palladium diphosphide (space group No. 15), P vacancy (Va_P) diffusion, path: the easiest that leads in all three directions / r2SCAN on a learned potential's paths / migration energy for three-dimensional diffusion: 2.81 eV